DFT results

Ru2Co2Ag (I4mm), on the lattice of Ru2Co2Cu by GGA-PBEsol => magnetic moment 0.15 μB/atom
AgCo (R-3m), at 4 gigapascals by GGA-PBEsol => magnetic moment 0.84 μB/atom